PBEsol+D3(BJ) run on ZnMg3Se4 (P-43m) finished: mh* (harmonic average over directions) = 0.414 m_0
r2SCAN meta-GGA run on La4O3Br4 (Pmm2) finished: average Bader volume of La = 22.0 Å^3, average Bader volume of O = 13.2 Å^3, average Bader volume of Br = 32.1 Å^3
r2SCAN meta-GGA run on ZnAu2Sr2 (C2/m) finished: 5d orbital population per Au atom (occupied states) = 9.8, DOS-weighted average of E − EF over occupied Au 5d states = -4.75 eV, 3d orbital population per Zn atom (occupied states) = 10, DOS-weighted average of E − EF over occupied Zn 3d states = -7.59 eV
GGA-PBEsol run on TaTi4B4N3 (P-3m1), (01-14)-oriented surface finished: vacuum work function = 3.8 eV